Compound & Space group & lab value & Method & Remark & Result \\
\hline
TiPtAl₅ & P4/mmm, no. 123 & - & SevenNet-0 (machine-learned potential) & - & stiffness matrix element C44 20.33 GPa; Poisson's ratio (Hill) 0.418; isotropic aggregate VP 4.985 km s⁻¹; transverse wave speed cT in a polycrystalline solid 1.874 km s⁻¹; θD from elastic constants 248.4 K \\
Pb2MgSnS4 & R-3m & - & GGA-PBEsol & - & stiffness matrix element C44 46.84 GPa; Poisson's ratio (Hill) 0.284; isotropic aggregate VP 4.163 km s⁻¹; transverse wave speed cT in a polycrystalline solid 2.287 km s⁻¹; θD from elastic constants 266.2 K \\
Mg₃BeN₂O & P4/mmm, no. 123 & - & MACE-MPA-0+D3(BJ) (machine-learned potential) & - & stiffness matrix element C44 66.15 GPa; Poisson's ratio (Hill) 0.248; isotropic aggregate VP 9.865 km s⁻¹; transverse wave speed cT in a polycrystalline solid 5.714 km s⁻¹; θD from elastic constants 875.2 K \\
Cs & Im-3m & C44 = 1.5 GPa (bcc, 298 K) & optB88-vdW & from a calculation that gave no moduli & stiffness matrix element C44 1.5 GPa; stiffness matrix element C66 1.5 GPa \\
GaB₂NP₂ & P3m1, no. 156 & - & PET-MAD-S 1.6 (machine-learned potential) & - & stiffness matrix element C44 105.1 GPa; Poisson's ratio (Hill) 0.185; empirically estimated Vickers hardness 19.68 GPa; isotropic aggregate VP 9.245 km s⁻¹; transverse wave speed cT in a polycrystalline solid 5.745 km s⁻¹; θD from elastic constants 829.8 K \\
VAu₃ & P6₃/mmc, no. 194 & - & MACE-MPA-0 (machine-learned potential) & not the ground state & stiffness matrix element C44 34.44 GPa; Poisson's ratio (Hill) 0.377; isotropic aggregate VP 3.406 km s⁻¹; transverse wave speed cT in a polycrystalline solid 1.512 km s⁻¹; θD from elastic constants 196.4 K \\
Au₂In₂Sb & P3̄m1, no. 164 & - & PET-MAD-S 1.6 (machine-learned potential) & - & stiffness matrix element C44 13.84 GPa; Poisson's ratio (Hill) 0.423; isotropic aggregate VP 2.809 km s⁻¹; transverse wave speed cT in a polycrystalline solid 1.028 km s⁻¹; θD from elastic constants 120.8 K \\
LiGeNO & R3m, no. 160 & - & SevenNet-l3i5 (machine-learned potential) & - & stiffness matrix element C44 31.53 GPa; Poisson's ratio (Hill) 0.266; isotropic aggregate VP 6.338 km s⁻¹; transverse wave speed cT in a polycrystalline solid 3.577 km s⁻¹; θD from elastic constants 530.8 K \\
AgGa2AsSe2 & I-4m2 & - & GGA-PBEsol & - & stiffness matrix element C44 29.82 GPa; Poisson's ratio (Hill) 0.327; isotropic aggregate VP 4.130 km s⁻¹; transverse wave speed cT in a polycrystalline solid 2.093 km s⁻¹; θD from elastic constants 242.7 K \\
Rh₂Ni₄AlGe₅ & I4/mmm, no. 139 & - & PET-OMat-S (machine-learned potential) & - & stiffness matrix element C44 18.44 GPa; Poisson's ratio (Hill) 0.432; isotropic aggregate VP 4.506 km s⁻¹; transverse wave speed cT in a polycrystalline solid 1.558 km s⁻¹; θD from elastic constants 222.6 K \\
NaBaAlH6 & F-43m & - & GGA-PBEsol & - & stiffness matrix element C44 21.66 GPa; Poisson's ratio (Hill) 0.229; isotropic aggregate VP 4.636 km s⁻¹; transverse wave speed cT in a polycrystalline solid 2.749 km s⁻¹; θD from elastic constants 395.0 K \\
CsBrF₆ & R3̄m, no. 166 & - & PET-MAD-S 1.6 (machine-learned potential) & - & stiffness matrix element C44 2.52 GPa; Poisson's ratio (Hill) 0.314; isotropic aggregate VP 2.540 km s⁻¹; transverse wave speed cT in a polycrystalline solid 1.322 km s⁻¹; θD from elastic constants 166.4 K \\
Cd₄Pt₂InAl & P6̄m2, no. 187 & - & PET-OMAD-S (machine-learned potential) & - & stiffness matrix element C44 32.91 GPa; Poisson's ratio (Hill) 0.344; isotropic aggregate VP 3.872 km s⁻¹; transverse wave speed cT in a polycrystalline solid 1.886 km s⁻¹; θD from elastic constants 236.4 K \\
Cd₂Zn₃S₄Se & R3m, no. 160 & - & Stillinger-Weber (force field) & - & stiffness matrix element C44 31.37 GPa; Poisson's ratio (Hill) 0.298; isotropic aggregate VP 5.203 km s⁻¹; transverse wave speed cT in a polycrystalline solid 2.791 km s⁻¹; θD from elastic constants 329.8 K \\
CaMg₂Ge₂ & I4/mmm, no. 139 & - & PET-OMat-S (machine-learned potential) & - & stiffness matrix element C44 16.09 GPa; Poisson's ratio (Hill) 0.298; isotropic aggregate VP 4.687 km s⁻¹; transverse wave speed cT in a polycrystalline solid 2.515 km s⁻¹; θD from elastic constants 295.6 K \\
Al₇P₂As₄Sb & R3m, no. 160 & - & PET-OMAD-S (machine-learned potential) & - & stiffness matrix element C44 31.28 GPa; Poisson's ratio (Hill) 0.284; empirically estimated Vickers hardness 5.193 GPa; isotropic aggregate VP 5.723 km s⁻¹; transverse wave speed cT in a polycrystalline solid 3.146 km s⁻¹; θD from elastic constants 367.4 K \\
B₂PSb & P3m1, no. 156 & - & GGA-PBEsol & - & stiffness matrix element C44 88.51 GPa; Poisson's ratio (Hill) 0.180; empirically estimated Vickers hardness 15.85 GPa; isotropic aggregate VP 7.362 km s⁻¹; transverse wave speed cT in a polycrystalline solid 4.598 km s⁻¹; θD from elastic constants 617.3 K \\
Sc₂AuIn₈ & P4/mmm, no. 123 & - & MACE-MPA-0 (machine-learned potential) & - & stiffness matrix element C44 10.42 GPa; Poisson's ratio (Hill) 0.390; isotropic aggregate VP 3.244 km s⁻¹; transverse wave speed cT in a polycrystalline solid 1.377 km s⁻¹; θD from elastic constants 160.8 K \\
Li2SrPbAs2 & P-3m1 & - & SevenNet-l3i5 (machine-learned potential) & - & stiffness matrix element C44 24.29 GPa; Poisson's ratio (Hill) 0.272; isotropic aggregate VP 3.586 km s⁻¹; transverse wave speed cT in a polycrystalline solid 2.009 km s⁻¹; θD from elastic constants 234.3 K \\
NaLaAuP & F4̄3m, no. 216 & - & GGA-PBEsol & - & stiffness matrix element C44 19.03 GPa; Poisson's ratio (Hill) 0.332; isotropic aggregate VP 3.659 km s⁻¹; transverse wave speed cT in a polycrystalline solid 1.837 km s⁻¹; θD from elastic constants 218.0 K \\
ZrPd₂Ga & P6₃/mmc, no. 194 & - & MACE-MPA-0 (machine-learned potential) & - & stiffness matrix element C44 44.97 GPa; Poisson's ratio (Hill) 0.335; isotropic aggregate VP 4.900 km s⁻¹; transverse wave speed cT in a polycrystalline solid 2.438 km s⁻¹; θD from elastic constants 313.9 K \\
Fe3Co4Ge2 & P-3m1 & - & PET-OMat-S (machine-learned potential) & - & stiffness matrix element C44 66.06 GPa; Poisson's ratio (Hill) 0.310; isotropic aggregate VP 5.566 km s⁻¹; transverse wave speed cT in a polycrystalline solid 2.920 km s⁻¹; θD from elastic constants 428.3 K \\
Zn₂Ni₃Si & R3̄m, no. 166 & - & PET-OMat-S (machine-learned potential) & - & stiffness matrix element C44 65.80 GPa; Poisson's ratio (Hill) 0.303; isotropic aggregate VP 5.661 km s⁻¹; transverse wave speed cT in a polycrystalline solid 3.008 km s⁻¹; θD from elastic constants 432.6 K \\
Rb₂Cs₂OBr₂ & I4/mmm, no. 139 & - & MACE-MPA-0 (machine-learned potential) & - & stiffness matrix element C44 3.07 GPa; Poisson's ratio (Hill) 0.304; isotropic aggregate VP 2.449 km s⁻¹; transverse wave speed cT in a polycrystalline solid 1.300 km s⁻¹; θD from elastic constants 124.9 K \\